DFT (r2SCAN) predicts that migration of the antimony interstitial in indium gallium zinc oxide [P2/m] (ordered crystalline, q=+5) (remark: In r2SCAN a form with the displaced host atom further from the guest, or the host further rearranged, lies up to 0.8 eV below the lowest compact form; The lowest form's or the saddle's largest moves, in the smaller cell and then in HSE06, add up to over 0.8 Å, so HSE06's value is less sure) has a migration barrier Em in the [0 1 0] direction of 2.21 eV, an upper limit of the migration energy within the (0 0 1) plane of 2.65 eV and an upper bound on the 3D migration barrier of 3.22 eV.
DFT (r2SCAN) predicts that migration of the chlorine interstitial in gallium sesquioxide [C2/m] (β-phase, q=+1) has a migration barrier Em in the [0 1 0] direction of 0.29 eV, an upper limit of the migration energy within the (2 0 -1) plane of 1.89 eV and an upper bound on the 3D migration barrier of 2.25 eV.